Simulation summary

Calculations on Co9Cu2Pd [Immm] with EAM (force field) yield a volume of the conventional unit cell of 278.9 Å³ and a number of formula units Z of 2.
Calculations on Li2Ag4Te3 [P-3m1] with r2SCAN+rVV10 yield a cell volume V of 214.9 Å³, a number of atoms in the cell of 9 and a volume per atom of 23.88 Å³.